Simulation summary

Crystal  Space group  Theory  L* (CIELAB colour)  Redness (a*)  CIELAB b* (+ yellow, − blue)  Chroma (C*ab)
ZnY5Se4  I4/m, no. 87  r²SCAN  67  2  8  8
Zn4CuPt3Ba2  P-4m2, no. 115  r²SCAN  78  4  4  5